Q: What does DFT (PBEsol) give for SnPb<sub>2</sub>STe<sub>2</sub> (space group C2/c) (remark: doubtful: it relaxed to a cell whose proportions differ from the given one's by over 8%)?
A: The cell volume is 719.2 Å³, the number of atoms in the cell is 24 and the volume per atom is 29.97 Å³.

Q: What does PET-OMAD-S (machine-learned potential) give for ordered Ga<sub>0.25</sub>Al<sub>0.75</sub>P<sub>0.25</sub>As<sub>0.75</sub> (space group Pm)?
A: The unit-cell volume (8 atoms) is 177.6 Å³ and the volume per atom is 22.20 Å³.

Task: estimate the r2SCAN meta-GGA result for Sc<sub>2</sub>NiAgC (space group P4/mmm).
Answer: unit cell volume (5 atoms) 77.25 Å³

Task: estimate the r2SCAN+rVV10 result for MgHg<sub>2</sub>S<sub>3</sub> (space group Imm2).
Answer: cell volume V 293.6 Å³ and number of atoms in the cell 12

Task: estimate the r2SCAN meta-GGA result for Zr<sub>5</sub>NbC<sub>6</sub> (space group C2/m).
Answer: cell volume V 305.2 Å³ and number of atoms in the cell 24

Q: What does r2SCAN meta-GGA give for HfTa<sub>5</sub>Al<sub>2</sub> (space group P-4m2)?
A: The cell volume V (8 atoms) is 142.5 Å³.

Q: What does r2SCAN meta-GGA give for L10 NiPt (space group P4/mmm)?
A: The cell volume is 26.24 Å³ and the number of atoms in the cell is 2.

Q: What does MACE-MPA-0 (machine-learned potential) give for BeCo (space group Pm-3m)?
A: The unit cell volume (Z = 1) is 17.31 Å³.

Q: What does r2SCAN meta-GGA give for BiMgTi(PO4)3 (space group R3c)?
A: The volume of the unit cell (hexagonal axes) is 1337 Å³ and the number of formula units Z is 6.

Task: estimate the HSEsol result for BaAg<sub>2</sub>As<sub>4</sub> (space group I4/mmm).
Answer: unit-cell volume 355.9 Å³, number of formula units Z 2 and volume per atom 25.42 Å³

Task: estimate the r2SCAN+SOC result for LaPt<sub>2</sub>Ga (space group R-3m).
Answer: unit cell volume (hexagonal axes, 12 atoms) 250.8 Å³ and volume per atom 20.90 Å³

Q: What does SevenNet-0 (machine-learned potential) give for MnNiAl2 (space group P4/mmm)?
A: The unit cell volume is 50.21 Å³ and the number of formula units Z is 1.

Q: What does HSE06 hybrid DFT give for CsMnSe<sub>2</sub> (space group I-4m2)?
A: The volume of the unit cell (Z = 2) is 251.2 Å³ and the volume per atom is 31.40 Å³.

Task: estimate the DFT (PBEsol) result for CaAgF<sub>4</sub> (space group I4/mcm).
Answer: cell volume (Z = 4) 327.2 Å³

Q: What does DFT (PBEsol) give for Mg<sub>5</sub>ZnO<sub>6</sub> (space group P2/m)?
A: The cell volume V (12 atoms) is 112.8 Å³.

Q: What does r2SCAN+rVV10 give for LaAuS (space group Pnma)?
A: The cell volume (Z = 4) is 305.3 Å³.

Task: estimate the PET-OMat-S (machine-learned potential) result for NiGa<sub>2</sub>Se<sub>4</sub> (space group I-4).
Answer: volume of the conventional unit cell 337.8 Å³ and number of formula units Z 2

Task: estimate the r2SCAN+rVV10 result for PdBr2 (space group R-3m).
Answer: unit cell volume (hexagonal axes, 9 atoms) 213.0 Å³

Q: What does r2SCAN meta-GGA give for ordered Ba<sub>1.5</sub>Sr<sub>0.5</sub>NdZn<sub>6</sub> (space group Imm2)?
A: The cell volume (36 atoms) is 892.8 Å³.

Q: What does HSE06 hybrid DFT give for NaLuTe<sub>2</sub> (space group R-3m)?
A: The unit cell volume (hexagonal axes) is 370.1 Å³, the number of atoms in the cell is 12 and the volume per atom is 30.84 Å³.

Task: estimate the DFT (PBEsol) result for Ca<sub>2</sub>MgAsSb (space group Cmc2<sub>1</sub>).
Answer: volume of the conventional unit cell (Z = 4) 544.5 Å³

Q: What does HISS give for Al<sub>3</sub>Rh<sub>3</sub>NiPd<sub>2</sub>Zn<sub>3</sub> (space group Imm2)?
A: The conventional cell volume (24 atoms) is 314.8 Å³.

Task: estimate the r2SCAN meta-GGA result for RbAlSe<sub>2</sub> (space group Ama2).
Answer: volume of the conventional unit cell 568.7 Å³, number of formula units Z 4 and volume per atom 35.55 Å³

Task: estimate the SevenNet-l3i5 (machine-learned potential) result for ordered PdIn<sub>0.5</sub>Al<sub>0.5</sub> (space group P4/mmm).
Answer: cell volume (4 atoms) 66.22 Å³

Task: estimate the r2SCAN meta-GGA result for Nb<sub>7</sub>C<sub>3</sub>N<sub>6</sub> (space group P-31m).
Answer: volume of the conventional unit cell 188.8 Å³ and number of formula units Z 1

Task: estimate the DFT (PBEsol) result for CsCl-type MnNi.
Answer: cell volume V (2 atoms) 23.61 Å³

Q: What does PET-MAD-S 1.6+D3(BJ) (machine-learned potential) give for CsGeSb (space group Cmc2<sub>1</sub>)?
A: The volume of the unit cell is 425.4 Å³, the number of formula units Z is 4 and the volume per atom is 35.45 Å³.

Q: What does SevenNet-0 (machine-learned potential) give for CuInO<sub>2</sub> (space group R3m)?
A: The volume of the conventional unit cell (hexagonal axes) is 170.2 Å³ and the number of formula units Z is 3.

Task: estimate the r2SCAN meta-GGA result for AgAsSe2 (space group R-3m).
Answer: unit cell volume (hexagonal axes) 257.1 Å³ and number of atoms in the cell 12

Q: What does PET-OMat-S (machine-learned potential) give for Cd2Mg2S3Te (space group P3m1)?
A: The conventional cell volume is 215.6 Å³ and the number of formula units Z is 1.

Task: estimate the PET-OMat-S (machine-learned potential) result for In<sub>3</sub>Ga<sub>4</sub>NAs<sub>6</sub> (space group Cm).
Answer: cell volume 671.2 Å³ and number of formula units Z 2

Q: What does HISS give for NbMo<sub>7</sub> (space group Cmmm)?
A: The cell volume V (Z = 2) is 249.4 Å³.